* Ta4PdCo2Se12 [C2/m]: r²SCAN+rVV10 E_above_hull 0.0 meV/atom, cohesive energy 4.99 eV/atom, DOS(EF) 0.05 per eV per atom, unrenormalised electronic heat capacity coefficient 2.5 mJ/(mol K²), crystallographic density Dx 7.75 g/cm3, heat of formation with spin-orbit effects included -0.769 eV/atom
* In5Te [Cmmm]: r2SCAN meta-GGA E_above_hull 136 meV/atom, cohesive energy 2.40 eV/atom, DOS(EF) 0.36 per eV per atom, unrenormalised electronic heat capacity coefficient 5.16 mJ/(mol K²), crystallographic density Dx 6.85 g/cm3, heat of formation with spin-orbit effects included -0.021 eV/atom
* Ti4GeC2P [P-6m2]: PBEsol+DMFT electronic specific heat coefficient 7.424 mJ/(mol K²)
* ZnAg3Mg6 [P21/m]: r2SCAN meta-GGA E_above_hull 27 meV/atom, cohesive energy 2.17 eV/atom, DOS(EF) 0.27 per eV per atom, unrenormalised electronic heat capacity coefficient 6.3 mJ/(mol K²), crystallographic density Dx 4.78 g/cm3
* Cs2K2RuO4 [C2/m]: r2SCAN meta-GGA isochoric heat capacity CV at T = 50 K 75.6 J/(mol K), isochoric heat capacity CV at T = 100 K 130.5 J/(mol K), isochoric heat capacity CV at T = 200 K 176.4 J/(mol K), isochoric heat capacity CV at T = 298 K 197.1 J/(mol K), isochoric heat capacity CV at T = 600 K 216.0 J/(mol K), isochoric heat capacity CV at T = 1000 K 221.4 J/(mol K)
* PtPd9Ti2 [P4/mmm]: r2SCAN meta-GGA E_above_hull 48 meV/atom, cohesive energy 4.80 eV/atom, DOS(EF) 0.70 per eV per atom, unrenormalised electronic heat capacity coefficient 19.7 mJ/(mol K²), crystallographic density Dx 11.62 g/cm3, heat of formation with spin-orbit effects included -0.471 eV/atom
* Ni3Mn3As2P [P-62m]: r2SCAN meta-GGA E_above_hull 15 meV/atom, cohesive energy 4.12 eV/atom, DOS(EF) 0.37 per eV per atom, unrenormalised electronic heat capacity coefficient 7.83 mJ/(mol K²), crystallographic density Dx 7.35 g/cm3
* Al3Fe4 [I4/mmm]: PBEsol+DMFT electronic specific heat coefficient 187.53 mJ/(mol K²)
* wurtzite MgTe [P63mc]: r²SCAN+rVV10 vibrational entropy at 50 K 13.6 J/(mol K), vibrational entropy at 100 K 31.2 J/(mol K), vibrational entropy at 200 K 57.8 J/(mol K), vibrational entropy at 298 K 75.8 J/(mol K), vibrational entropy at 600 K 109.6 J/(mol K), vibrational entropy at 1000 K 134.8 J/(mol K); vs experiment: standard entropy 74.5 J/(mol K) (hexagonal, 298 K)
* InRhZrMg [F-43m]: PBEsol+DMFT electronic specific heat coefficient 6.824 mJ/(mol K²)
* V2NiTe5 [Cmcm]: r²SCAN+rVV10 E_above_hull 93 meV/atom, cohesive energy 3.78 eV/atom, DOS(EF) 0.68 per eV per atom, unrenormalised electronic heat capacity coefficient 12.80 mJ/(mol K²), crystallographic density Dx 6.54 g/cm3, heat of formation with spin-orbit effects included -0.367 eV/atom
* AlZnRhIr [P-43m]: PBEsol+DMFT (remark: doubtful: the k-mesh, or the interpolation on it, may be too coarse) electronic specific heat coefficient 2.384 mJ/(mol K²)
* RhNiV6 [Pm-3]: r2SCAN meta-GGA E_above_hull 8 meV/atom, cohesive energy 5.03 eV/atom, DOS(EF) 0.93 per eV per atom, unrenormalised electronic heat capacity coefficient 17.60 mJ/(mol K²), crystallographic density Dx 7.50 g/cm3
* GaZr3 [Pm-3n]: PET-OMAD-S (machine-learned potential) lowest optical phonon frequency at Γ (imaginary shown as negative) 86.84 1/cm, mean linear thermal expansivity at 300 K 11.78 ppm/°C, mode-averaged Grüneisen parameter at T = 300 K 1.706, Cp(300 K) 98.40 J/(mol K), entropy at 298.15 K 155.72 J/(mol K)
* W2NbTaB2 [Pm]: PBEsol+DMFT electronic specific heat coefficient 5.328 mJ/(mol K²)
* In7Pd4Ba3 [C2/m]: r2SCAN meta-GGA E_above_hull 54 meV/atom, cohesive energy 3.43 eV/atom, DOS(EF) 0.44 per eV per atom, unrenormalised electronic heat capacity coefficient 14.6 mJ/(mol K²), crystallographic density Dx 7.68 g/cm3